Simulation summary

compound & space group & functional & result \\
\hline
tetragonal tin monoxide & - & LDA & cell volume V 67.83 Å³; number of formula units Z 2; volume per atom 16.96 Å³ \\
CdN$_{4}$ & C2/m, monoclinic & PET-MAD-S 1.6 (machine-learned potential) & unit cell volume 109.8 Å³; number of atoms in the cell 10; volume per atom 10.98 Å³ \\
Mg8AuAl2 & Immm & BEEF-vdW & unit-cell volume (22 atoms) 462.0 Å³ \\
AuAgI$_{2}$ & R3m, rhombohedral & MACE-MPA-0 (machine-learned potential) & conventional cell volume (hexagonal axes) 427.1 Å³; number of formula units Z 3; volume per atom 35.59 Å³ \\
In$_{3}$GaP$_{2}$As$_{2}$ & P3m1, trigonal & PBEsol & conventional cell volume 203.4 Å³; number of formula units Z 1 \\
ThBC & P4$_{1}$22, tetragonal & r2SCAN & cell volume V 364.6 Å³; number of formula units Z 8 \\
K$_{3}$RbAl$_{4}$As$_{4}$O$_{2}$ & P1, triclinic & r2SCAN & unit cell volume 321.1 Å³; number of formula units Z 1; volume per atom 22.93 Å³ \\
La$_{2}$Zn$_{6}$PbSi$_{3}$ & P$\bar{6}$m2, hexagonal & PBEsol & conventional cell volume 228.6 Å³; number of atoms in the cell 12 \\
ZrAuSb & Pnma, orthorhombic & PET-MAD-S 1.6 (machine-learned potential) & volume of the conventional unit cell 259.4 Å³; number of formula units Z 4; volume per atom 21.61 Å³ \\
BaMgHgAs2 & Pnma & r²SCAN+rVV10 & volume of the conventional unit cell (20 atoms) 528.0 Å³ \\
triclinic silver dimolybdate & - & PBEsol & cell volume V 294.3 Å³; number of atoms in the cell 22 \\
YCr$_{4}$Fe$_{8}$ & I4/mmm, tetragonal & r2SCAN & unit-cell volume (Z = 2) 336.4 Å³ \\
Ga$_{5}$AlN$_{6}$ & Cm, monoclinic & SevenNet-l3i5 (machine-learned potential) & unit cell volume (24 atoms) 277.0 Å³; volume per atom 11.54 Å³ \\
SnGe$_{6}$Se$_{5}$Te$_{2}$ & Imm2, orthorhombic & r2SCAN & conventional cell volume (Z = 2) 713.0 Å³ \\
ZrHfSiGe & Pmmm, orthorhombic & PET-OMat-S (machine-learned potential) & conventional cell volume 74.45 Å³; number of formula units Z 1 \\
Ho$_{5}$In$_{3}$ & I4/m, tetragonal & r2SCAN & cell volume (Z = 10) 2262 Å³ \\